{"formula": "Mg3Hf5", "sg": "Pmm2", "xc": "r2SCAN", "electrons outside the atoms per formula unit": 0.16}
{"formula": "La3Ca2Sb3", "sg": "P6_3/mcm", "xc": "r²SCAN+rVV10", "electrons outside the atoms per formula unit": 0.28}
{"formula": "Os3Be17", "sg": "Im-3", "xc": "r2SCAN", "electrons outside the atoms per formula unit": 1.46}
{"formula": "Ag3Y2La3", "sg": "Immm", "xc": "r2SCAN", "electrons outside the atoms per formula unit": 0.20}
{"formula": "Ba8GeN2", "sg": "C2/m", "xc": "r²SCAN+rVV10", "electrons outside the atoms per formula unit": 0.48}
{"formula": "InAg2Y5", "sg": "I4/mcm", "xc": "r2SCAN", "electrons outside the atoms per formula unit": 0.37}
{"formula": "Ga2ZnMg9", "sg": "P4/mmm", "xc": "r2SCAN", "electrons outside the atoms per formula unit": 0.72}
{"formula": "SrCa3Pd", "sg": "Pm", "xc": "r2SCAN", "electrons outside the atoms per formula unit": 0.26}
{"formula": "NbHfSc14", "sg": "Amm2", "xc": "r2SCAN", "electrons outside the atoms per formula unit": 1.00}
{"formula": "Ga2TiSc8", "sg": "C2/m", "xc": "r2SCAN", "electrons outside the atoms per formula unit": 0.58}
{"formula": "Al8CuRh2", "sg": "C2/m", "xc": "r2SCAN", "electrons outside the atoms per formula unit": 0.34}
{"formula": "RhNi2Sc6", "sg": "Immm", "xc": "r2SCAN", "electrons outside the atoms per formula unit": 0.50}